Calculated properties

- gadolinium disulfide (P21/c): r2SCAN calculated density 5.91 g/cm3, ΔE vs. competing phases 5 meV per atom, cohesive energy per atom 5.29 eV per atom [measured: GdS2 (phase not stated): density = 5.98 g/cm³ (x-ray)]
- CeCdN2 (R-3m): r2SCAN calculated density 6.38 g/cm3, ΔE vs. competing phases 176 meV per atom, cohesive energy per atom 4.41 eV per atom
- UIrGa5 (P4/mmm): PBEsol calculated density 10.52 g/cm3, density of states at the Fermi level 0.35 per eV per atom
- Li6BeO4 (P42/nmc): r2SCAN calculated density 2.23 g/cm3, ΔE vs. competing phases 24 meV per atom, cohesive energy per atom 4.38 eV per atom